Calculated properties

tetragonal LuNi2Ge2 (I4/mmm, #139)
functional: PBEsol
cell volume (Z = 2): 152.2 Å³

CaFeOS (Cmc21)
functional: HSE06
cell volume: 287.2 Å³
number of atoms in the cell: 16
volume per atom: 17.95 Å³

anti-ThCr2Si2-type La2BiO2
functional: PBEsol
cell volume (Z = 2): 228.3 Å³

hexagonal TiO2 (P6222, #180)
functional: MACE-MPA-0+D3(BJ) (machine-learned potential)
cell volume: 179.7 Å³
number of atoms in the cell: 9

hexagonal MnBi (P63/mmc, #194)
functional: rVV10
cell volume: 94.74 Å³
number of atoms in the cell: 4

geikielite (MgTiO3) (R-3)
functional: r2SCAN
cell volume (hexagonal axes): 306.0 Å³
number of atoms in the cell: 30

tetragonal RuIr2Co (P4/mmm, #123)
functional: PBEsol
cell volume: 51.90 Å³
number of formula units Z: 1

fcc Pd
functional: PBEsol
cell volume (4 atoms): 58.11 Å³

hexagonal BaIn2O4 (P6322, #182)
functional: PBEsol
cell volume (Z = 2): 265.0 Å³

V2PdPt3 (Pmm2)
functional: r2SCAN
cell volume (Z = 1): 87.00 Å³
volume per atom: 14.50 Å³

monoclinic Cd3SSeTe (Cm, #8)
functional: SevenNet-l3i5 (machine-learned potential)
cell volume (12 atoms): 366.3 Å³

tetragonal Cd5Sn3Ge2N10 (I-4, #82)
functional: r2SCAN
cell volume: 1163 Å³
number of formula units Z: 4
volume per atom: 14.54 Å³

tetragonal Zr4BN (I-4m2, #119)
functional: r2SCAN
cell volume (Z = 2): 210.5 Å³

orthorhombic Ca2Y2AgAuTe6 (Amm2, #38)
functional: r2SCAN
cell volume: 712.2 Å³
number of atoms in the cell: 24

AlCu (R-3m)
functional: PBEsol
cell volume (hexagonal axes, Z = 3): 80.18 Å³

triclinic LaWO5 (P1, #1)
functional: r2SCAN+rVV10
cell volume (28 atoms): 354.8 Å³
volume per atom: 12.67 Å³